First-principles data

Sc-Ni-Al compound Sc₃Ni₈Al in R3m by r2SCAN => plasma frequency 2.92 eV, vF,rms 2.28 ×10⁵ m/s, product of electrical resistivity ρ and carrier mean free path λ 13.7 ×10⁻¹⁶ Ω m², lowest plasma frequency ωp 2.57 eV, maximum plasma frequency 3.09 eV, resistivity scaling figure of merit ρλ for the best axis 12.5 ×10⁻¹⁶ Ω m²
Ca-Zn-Sn compound Ca₈ZnSn₂ in C2/m by r2SCAN => plasma frequency 1.89 eV, vF,rms 3.26 ×10⁵ m/s, product of electrical resistivity ρ and carrier mean free path λ 49.6 ×10⁻¹⁶ Ω m², lowest plasma frequency ωp 1.53 eV, maximum plasma frequency 2.35 eV, resistivity scaling figure of merit ρλ for the best axis 35.0 ×10⁻¹⁶ Ω m²
ytterbium gallium hydride (YbGa₂H₂) in P3̄m1 by r2SCAN => plasma frequency 2.11 eV, vF,rms 4.54 ×10⁵ m/s, product of electrical resistivity ρ and carrier mean free path λ 54.5 ×10⁻¹⁶ Ω m², lowest plasma frequency ωp 1.96 eV, maximum plasma frequency 2.38 eV, resistivity scaling figure of merit ρλ for the best axis 47.2 ×10⁻¹⁶ Ω m²
Mg-Rh-Ir compound Mg₅RhIr₂ in Pbam by r2SCAN => plasma frequency 3.18 eV, vF,rms 5.40 ×10⁵ m/s, product of electrical resistivity ρ and carrier mean free path λ 28.7 ×10⁻¹⁶ Ω m², lowest plasma frequency ωp 2.39 eV, maximum plasma frequency 4.02 eV, resistivity scaling figure of merit ρλ for the best axis 19.3 ×10⁻¹⁶ Ω m²
neodymium molybdenum carbide (Nd₂MoC₂) in P4₂/mnm by r2SCAN => plasma frequency 1.99 eV, vF,rms 2.42 ×10⁵ m/s, product of electrical resistivity ρ and carrier mean free path λ 33.7 ×10⁻¹⁶ Ω m², lowest plasma frequency ωp 1.22 eV, maximum plasma frequency 2.28 eV, resistivity scaling figure of merit ρλ for the best axis 26.8 ×10⁻¹⁶ Ω m²
Cu2CoGa in F-43m by r2SCAN => plasma frequency 5.30 eV, vF,rms 6.32 ×10⁵ m/s, product of electrical resistivity ρ and carrier mean free path λ 11.9 ×10⁻¹⁶ Ω m²
Sr-La-Zn compound SrLaZn₄ in Pmmm by r2SCAN => plasma frequency 4.17 eV, vF,rms 4.25 ×10⁵ m/s, product of electrical resistivity ρ and carrier mean free path λ 13.3 ×10⁻¹⁶ Ω m², lowest plasma frequency ωp 3.82 eV, maximum plasma frequency 4.73 eV, resistivity scaling figure of merit ρλ for the best axis 10.2 ×10⁻¹⁶ Ω m²
Mg-Pd-Sn compound Mg₅PdSn in P4/mmm by r2SCAN => plasma frequency 5.24 eV, vF,rms 8.67 ×10⁵ m/s, product of electrical resistivity ρ and carrier mean free path λ 16.5 ×10⁻¹⁶ Ω m², lowest plasma frequency ωp 5.11 eV, maximum plasma frequency 5.48 eV, resistivity scaling figure of merit ρλ for the best axis 15.4 ×10⁻¹⁶ Ω m²
scandium zirconium nitride (ScZr₄N) in C2/c by r2SCAN => plasma frequency 2.00 eV, vF,rms 1.74 ×10⁵ m/s, product of electrical resistivity ρ and carrier mean free path λ 23.7 ×10⁻¹⁶ Ω m², lowest plasma frequency ωp 1.67 eV, maximum plasma frequency 2.33 eV, resistivity scaling figure of merit ρλ for the best axis 18.5 ×10⁻¹⁶ Ω m²
V2CSb in R-3m by r2SCAN => plasma frequency 3.99 eV, vF,rms 4.84 ×10⁵ m/s, product of electrical resistivity ρ and carrier mean free path λ 15.4 ×10⁻¹⁶ Ω m², lowest plasma frequency ωp 1.67 eV, maximum plasma frequency 4.74 eV, resistivity scaling figure of merit ρλ for the best axis 11.0 ×10⁻¹⁶ Ω m²
palladium gold germanide (PdAuGe₂) in P2₁/m by r2SCAN => plasma frequency 5.40 eV, vF,rms 8.26 ×10⁵ m/s, product of electrical resistivity ρ and carrier mean free path λ 14.8 ×10⁻¹⁶ Ω m², lowest plasma frequency ωp 4.77 eV, maximum plasma frequency 5.95 eV, resistivity scaling figure of merit ρλ for the best axis 12.6 ×10⁻¹⁶ Ω m²
Rh2ZnAl in Fm-3m by r2SCAN => plasma frequency 6.23 eV, vF,rms 8.64 ×10⁵ m/s, product of electrical resistivity ρ and carrier mean free path λ 11.4 ×10⁻¹⁶ Ω m²
zirconium gallium boride (Zr₆Ga₂B) in P6̄2m by r2SCAN => plasma frequency 3.11 eV, vF,rms 2.42 ×10⁵ m/s, product of electrical resistivity ρ and carrier mean free path λ 13.8 ×10⁻¹⁶ Ω m², lowest plasma frequency ωp 2.09 eV, maximum plasma frequency 4.51 eV, resistivity scaling figure of merit ρλ for the best axis 7.45 ×10⁻¹⁶ Ω m²
La-Ni-Pd-Ga compound La₂NiPd₃Ga₂ in P3m1 by r2SCAN => plasma frequency 4.69 eV, vF,rms 5.62 ×10⁵ m/s, product of electrical resistivity ρ and carrier mean free path λ 13.4 ×10⁻¹⁶ Ω m², lowest plasma frequency ωp 3.20 eV, maximum plasma frequency 5.27 eV, resistivity scaling figure of merit ρλ for the best axis 11.1 ×10⁻¹⁶ Ω m²
magnesium iridium boride (MgIr₃B₄) in Cmcm by r2SCAN => plasma frequency 3.57 eV, vF,rms 5.58 ×10⁵ m/s, product of electrical resistivity ρ and carrier mean free path λ 22.5 ×10⁻¹⁶ Ω m², lowest plasma frequency ωp 3.07 eV, maximum plasma frequency 4.34 eV, resistivity scaling figure of merit ρλ for the best axis 15.4 ×10⁻¹⁶ Ω m²
La-Ru-Ir compound La₆RuIr in R3̄ by r2SCAN => plasma frequency 2.30 eV, vF,rms 2.84 ×10⁵ m/s, product of electrical resistivity ρ and carrier mean free path λ 28.5 ×10⁻¹⁶ Ω m², lowest plasma frequency ωp 2.22 eV, maximum plasma frequency 2.46 eV, resistivity scaling figure of merit ρλ for the best axis 24.9 ×10⁻¹⁶ Ω m²
Y-Au-Zn compound Y₃AuZn₂ in P4/mmm by r2SCAN => plasma frequency 3.81 eV, vF,rms 4.26 ×10⁵ m/s, product of electrical resistivity ρ and carrier mean free path λ 15.2 ×10⁻¹⁶ Ω m², lowest plasma frequency ωp 3.31 eV, maximum plasma frequency 4.04 eV, resistivity scaling figure of merit ρλ for the best axis 13.8 ×10⁻¹⁶ Ω m²
V-Mo-Zn compound V₅Mo₄Zn in P4/mmm by r2SCAN => plasma frequency 4.58 eV, vF,rms 4.09 ×10⁵ m/s, product of electrical resistivity ρ and carrier mean free path λ 10.8 ×10⁻¹⁶ Ω m², lowest plasma frequency ωp 2.76 eV, maximum plasma frequency 5.26 eV, resistivity scaling figure of merit ρλ for the best axis 8.34 ×10⁻¹⁶ Ω m²
lanthanum ruthenium telluride (La₅RuTe₄) in I4/m by r²SCAN+rVV10 => plasma frequency 1.51 eV, vF,rms 1.76 ×10⁵ m/s, product of electrical resistivity ρ and carrier mean free path λ 42.7 ×10⁻¹⁶ Ω m², lowest plasma frequency ωp 0.91 eV, maximum plasma frequency 1.73 eV, resistivity scaling figure of merit ρλ for the best axis 33.3 ×10⁻¹⁶ Ω m²
Y-Cu-In compound YCuIn in Pmma by r2SCAN => plasma frequency 3.45 eV, vF,rms 4.50 ×10⁵ m/s, product of electrical resistivity ρ and carrier mean free path λ 20.1 ×10⁻¹⁶ Ω m², lowest plasma frequency ωp 2.02 eV, maximum plasma frequency 5.13 eV, resistivity scaling figure of merit ρλ for the best axis 9.59 ×10⁻¹⁶ Ω m²
Nb₆C₃N in R3 by r2SCAN => plasma frequency 3.21 eV, vF,rms 2.94 ×10⁵ m/s, product of electrical resistivity ρ and carrier mean free path λ 15.3 ×10⁻¹⁶ Ω m², lowest plasma frequency ωp 3.00 eV, maximum plasma frequency 3.60 eV, resistivity scaling figure of merit ρλ for the best axis 12.2 ×10⁻¹⁶ Ω m²
nickel sulfide (Ni₃S₂) in Cmcm by r2SCAN => plasma frequency 2.78 eV, vF,rms 2.69 ×10⁵ m/s, product of electrical resistivity ρ and carrier mean free path λ 18.4 ×10⁻¹⁶ Ω m², lowest plasma frequency ωp 2.11 eV, maximum plasma frequency 3.11 eV, resistivity scaling figure of merit ρλ for the best axis 15.1 ×10⁻¹⁶ Ω m²
Zr-Co-In compound Zr₄Co₃In₁₆ in P4/mmm by r2SCAN => plasma frequency 3.04 eV, vF,rms 4.25 ×10⁵ m/s, product of electrical resistivity ρ and carrier mean free path λ 23.7 ×10⁻¹⁶ Ω m², lowest plasma frequency ωp 2.41 eV, maximum plasma frequency 3.31 eV, resistivity scaling figure of merit ρλ for the best axis 20.5 ×10⁻¹⁶ Ω m²
Hf3AuIn2 in P4/mmm by r2SCAN => plasma frequency 4.56 eV, vF,rms 5.53 ×10⁵ m/s, product of electrical resistivity ρ and carrier mean free path λ 13.6 ×10⁻¹⁶ Ω m², lowest plasma frequency ωp 4.10 eV, maximum plasma frequency 4.77 eV, resistivity scaling figure of merit ρλ for the best axis 11.9 ×10⁻¹⁶ Ω m²
Nb-Ru-Ir compound Nb₆RuIr₅ in C2/m by r2SCAN => plasma frequency 6.73 eV, vF,rms 5.89 ×10⁵ m/s, product of electrical resistivity ρ and carrier mean free path λ 6.77 ×10⁻¹⁶ Ω m², lowest plasma frequency ωp 6.57 eV, maximum plasma frequency 6.83 eV, resistivity scaling figure of merit ρλ for the best axis 6.55 ×10⁻¹⁶ Ω m²
Pd-Au-In compound Pd₃Au₂In₂ in R3̄m by r2SCAN => plasma frequency 6.64 eV, vF,rms 9.61 ×10⁵ m/s, product of electrical resistivity ρ and carrier mean free path λ 11.1 ×10⁻¹⁶ Ω m², lowest plasma frequency ωp 5.79 eV, maximum plasma frequency 7.02 eV, resistivity scaling figure of merit ρλ for the best axis 10.2 ×10⁻¹⁶ Ω m²
yttrium copper silicide (Y₃Cu₄Si₂) in P6̄2m by r2SCAN => plasma frequency 3.79 eV, vF,rms 4.59 ×10⁵ m/s, product of electrical resistivity ρ and carrier mean free path λ 16.4 ×10⁻¹⁶ Ω m², lowest plasma frequency ωp 3.42 eV, maximum plasma frequency 4.44 eV, resistivity scaling figure of merit ρλ for the best axis 11.2 ×10⁻¹⁶ Ω m²
Cu-Zn compound Cu₄Zn₅ in I4/mmm by r2SCAN => plasma frequency 8.82 eV, vF,rms 12.5 ×10⁵ m/s, product of electrical resistivity ρ and carrier mean free path λ 8.26 ×10⁻¹⁶ Ω m², lowest plasma frequency ωp 8.61 eV, maximum plasma frequency 8.92 eV, resistivity scaling figure of merit ρλ for the best axis 8.16 ×10⁻¹⁶ Ω m²
ZrPt7Si2 in I4/mmm by r2SCAN => plasma frequency 4.50 eV, vF,rms 7.59 ×10⁵ m/s, product of electrical resistivity ρ and carrier mean free path λ 19.8 ×10⁻¹⁶ Ω m², lowest plasma frequency ωp 3.91 eV, maximum plasma frequency 4.76 eV, resistivity scaling figure of merit ρλ for the best axis 18.2 ×10⁻¹⁶ Ω m²
scandium nickel silicide (Sc₂Ni₃Si₅) in Cmc2₁ by r2SCAN => plasma frequency 1.97 eV, vF,rms 2.68 ×10⁵ m/s, product of electrical resistivity ρ and carrier mean free path λ 39.9 ×10⁻¹⁶ Ω m², lowest plasma frequency ωp 0.79 eV, maximum plasma frequency 2.42 eV, resistivity scaling figure of merit ρλ for the best axis 23.7 ×10⁻¹⁶ Ω m²
calcium zinc platinum oxide (Ca₂ZnPtO₆) in P2₁/c by r2SCAN => plasma frequency 1.27 eV, vF,rms 1.32 ×10⁵ m/s, product of electrical resistivity ρ and carrier mean free path λ 43.5 ×10⁻¹⁶ Ω m², lowest plasma frequency ωp 1.13 eV, maximum plasma frequency 1.35 eV, resistivity scaling figure of merit ρλ for the best axis 40.1 ×10⁻¹⁶ Ω m²
YScPd4Al2 in P-6m2 by r2SCAN => plasma frequency 4.73 eV, vF,rms 5.30 ×10⁵ m/s, product of electrical resistivity ρ and carrier mean free path λ 12.7 ×10⁻¹⁶ Ω m², lowest plasma frequency ωp 3.72 eV, maximum plasma frequency 5.17 eV, resistivity scaling figure of merit ρλ for the best axis 10.8 ×10⁻¹⁶ Ω m²